First-principles data

We ran HSE06 on mobile holes (h⁺) in NaCl-type NdN and found that its highest power factor over relaxation time (with a coefficient of at least 100 microvolt per K, 300 K) is 27 ×10¹⁰ W/(m K² s).
We ran r2SCAN+SOC on holes in tetragonal YNbO4 (I41/a) and found that its highest power factor over relaxation time (300 K) is 24 ×10¹⁰ W/(m K² s), its highest power factor over relaxation time (600 K) is 36 ×10¹⁰ W/(m K² s) and its highest power factor over relaxation time (900 K) is 38 ×10¹⁰ W/(m K² s).
When holes in YSe2 (P21/c) is calculated with r2SCAN+SOC (remark: The undoped crystal's own electrons and holes change the coefficient by 10 μV/K or more up to 10¹⁹ per cm³ at 600 K and up to 10¹⁹ at 900 K, and the second set's often at heavier doping and lower temperature too. Those values hang on the gap, and on giving electrons and holes the same relaxation time. r2SCAN usually makes a gap too narrow. HSE06 gives these bands a gap of 0.54 eV), the highest power factor over relaxation time (300 K) is 37 ×10¹⁰ W/(m K² s), the highest power factor over relaxation time (600 K) is 68 ×10¹⁰ W/(m K² s) and the highest power factor over relaxation time (900 K) is 93 ×10¹⁰ W/(m K² s).
We ran HSE06+SOC on mobile holes (h⁺) in YAlC (Cmcm, no. 63) and found that its highest power factor over relaxation time (300 K) is 0.21 ×10¹⁰ W/(m K² s), its highest power factor over relaxation time (600 K) is 0.063 ×10¹⁰ W/(m K² s) and its highest power factor over relaxation time (900 K) is 0.0046 ×10¹⁰ W/(m K² s).